- orthorhombic ZnHgSeTe in Pmm2, No. 25: Stillinger-Weber (force field) unit cell volume 112.0 Å³, number of formula units Z 1
- monoclinic Pd2C in C2/m, No. 12: DFT-r2SCAN conventional cell volume 1894 Å³, number of atoms in the cell 144
- Mg2CdBe2Te5 in P21: r2SCAN+rVV10 cell volume (Z = 2) 574.2 Å³
- tetragonal La2O in P4/mmm, No. 123: WC volume of the conventional unit cell (Z = 1) 66.59 Å³
- rhombohedral KVF6 in R-3, No. 148: DFT-r2SCAN unit cell volume (hexagonal axes, Z = 3) 334.1 Å³
- monoclinic K2EuGeSe5 in P2_1/c, No. 14: vdW-DF3-opt2 volume of the unit cell (Z = 4) 1019 Å³
- rhombohedral Zr2AlC in R-3m, No. 166: PET-MAD-S 1.6 (machine-learned potential) volume of the unit cell (hexagonal axes) 208.0 Å³, number of atoms in the cell 12, volume per atom 17.33 Å³
- zincblende MgSe: PBE+D3 unit-cell volume (Z = 4) 207.1 Å³
- Sc2IrZn in Fm-3m: DFT-PBEsol conventional cell volume 270.9 Å³, number of formula units Z 4
- orthorhombic SnPbGe2 in Pmm2, No. 25: DFT-PBEsol unit-cell volume (4 atoms) 120.2 Å³
- Pd9ZnSb2 in P4/mmm: DFT-r2SCAN unit cell volume (12 atoms) 187.8 Å³
- triclinic Pb15Tm8GeSb8O48 in P1, No. 1: r2SCANh volume of the unit cell 1123 Å³, number of atoms in the cell 80, volume per atom 14.04 Å³
- orthorhombic RuC4O4 in Ibam, No. 72: r2SCAN+rVV10 cell volume 541.4 Å³, number of formula units Z 4
- rhombohedral ZrTaSi2 in R-3m, No. 166: DFT-PBE conventional cell volume (hexagonal axes, 12 atoms) 219.3 Å³
- cubic SrTiO3 in Pm-3m, No. 221: r2SCANh volume of the conventional unit cell 59.10 Å³, number of atoms in the cell 5, volume per atom 11.82 Å³
- B1 HfN: DFT-r2SCAN unit cell volume (8 atoms) 92.68 Å³, volume per atom 11.59 Å³
- tetragonal Ni8Sn in I4/mmm, No. 139: SevenNet-l3i5 (machine-learned potential) unit cell volume 211.4 Å³, number of atoms in the cell 18
- Ba2YReO6 in Fm-3m: DFT-r2SCAN unit-cell volume (40 atoms) 588.8 Å³
- monoclinic Cu2GeSe3 in Cm, No. 8: PBE+D3(BJ) volume of the conventional unit cell (Z = 4) 526.8 Å³
- YZnAsS in R-3m: r2SCAN+D3(BJ) unit cell volume (hexagonal axes) 517.9 Å³, number of atoms in the cell 24
- tetragonal Ga2Se2Te in I4_1md, No. 109: SOGGA unit cell volume 551.3 Å³, number of atoms in the cell 20
- monoclinic Hg2GeSe4 in C2, No. 5: DFT-PBE volume of the unit cell 395.3 Å³, number of atoms in the cell 14
- orthorhombic Hf4Ni3Rh in Pmm2, No. 25: DFT-r2SCAN volume of the unit cell (Z = 1) 131.8 Å³
- tetragonal La2PtO4 in I4/mmm, No. 139: PET-OMat-S (machine-learned potential) unit cell volume 213.4 Å³, number of atoms in the cell 14
- hexagonal Cs2ThF6 in P-62m, No. 189: DFT-r2SCAN cell volume V (Z = 1) 174.3 Å³, volume per atom 19.37 Å³
- alpha-CsCl in Pm-3m: DFT-HSE06 unit cell volume 72.76 Å³, number of formula units Z 1, volume per atom 36.38 Å³
- PbSiC2 in P63mc: DFT-PBE unit cell volume 114.7 Å³, number of atoms in the cell 8
- tetragonal Hf2Co in I4/mcm, No. 140: DFT-r2SCAN volume of the unit cell 215.0 Å³, number of atoms in the cell 12
- monoclinic Rb3Fe2Cl8 in C2/m, No. 12: r2SCAN+U+rVV10 volume of the unit cell (26 atoms) 770.6 Å³
- Mo: DFT-r2SCAN cell volume 31.38 Å³, number of atoms in the cell 2, volume per atom 15.69 Å³
- trigonal Pb3STe2 in P-3m1, No. 164: N12 unit cell volume 187.2 Å³, number of atoms in the cell 6, volume per atom 31.20 Å³
- trigonal SrHgCu2As2 in P-3m1, No. 164: DFT-HSE06 volume of the conventional unit cell 120.2 Å³, number of atoms in the cell 6, volume per atom 20.03 Å³